Simulation summary

Q: What does r2SCAN+rVV10 give for triclinic KC2O4N5·2H2O (space group P1, #1)?
A: The stiffness matrix element C24 is 4.3 GPa, the stiffness matrix element C25 is -0.7 GPa, the stiffness matrix element C26 is -7.0 GPa, the stiffness matrix element C34 is 11.3 GPa, the stiffness matrix element C35 is 2.1 GPa and the stiffness matrix element C36 is -10.7 GPa.

Task: estimate the r2SCAN+rVV10 result for rhombohedral LaIn4SnS8 (space group R3m, #160).
Answer: real permittivity ε′ at 633 nm 8.3 and imaginary part of the relative permittivity at 633 nm 3.3

Q: What does WC give for monoclinic RbSnInBr4Cl2 (space group C2, #5)?
A: The volume is 37 A^3/atom.

Q: What does r²SCAN give for orthorhombic BaSi6ON8 (space group Imm2, #44)?
A: The bulk elastic modulus is 180 GPa.

Task: estimate the r2SCAN with HSE06 band edges result for interstitial As in zinc-blende aluminium arsenide (under the most favorable growth conditions for the defect) (remark: further charges may be stable).
Answer: charge-state +3 formation energy (E_F at the VB maximum) 2.28 eV, charge-state +2 formation energy (E_F at the VB maximum) 2.54 eV, charge-state +1 formation energy (E_F at the VB maximum) 2.62 eV, charge-state 0 formation energy (E_F at the VB maximum) 3.59 eV and charge-state -1 formation energy (E_F at the VB maximum) 4.74 eV

Task: estimate the HSE result for Tl3CePm2S6 (space group C2/m) (remark: 4f levels left out).
Answer: calculated band gap E_g 2.3 eV

Task: estimate the r²SCAN result for the (0001) surface of U3TiGe5 (space group P63/mcm).
Answer: surface energy σ 1.5 J/m²

Q: What does r2SCAN+rVV10 give for orthorhombic CeScCdH7 (space group Immm, #71)?
A: The magnetic moment is 0.0 μB per atom.

Q: What does HSE give for orthorhombic Cs2SeS2 (space group Cmc21, #36)?
A: The calculated band gap E_g is 2.2 eV.

Q: What does r²SCAN give for a tetragonal BaY2PtO5(001) slab (space group P4/mbm, #127) (terminated by half a plane of O, with Y2O beneath, from the bulk band edges)?
A: The CBM depth below vacuum is 2.7 eV.

Q: What does r2SCAN+rVV10 give for trigonal NiFeTe (space group P-3m1, #164)?
A: The net magnetization is 0.72 T and the spin polarisation at the Fermi level is 6 %.

Q: What does derived from a search for surface states (r2SCAN) give for orthorhombic Hg2SiO4 (space group Pnma, #62)?
A: The surface-to-bulk band gap ratio (semilocal DFT) is 98 %.